| Crystal | Symmetry | Theory | Conduction-band effective mass parallel to the ab plane [m₀] | Electron effective mass along the c axis [m₀] |
|---|---|---|---|---|
| Ba3CaS4 | P4/mmm | r2SCAN+rVV10 | 0.35 | 1.6 |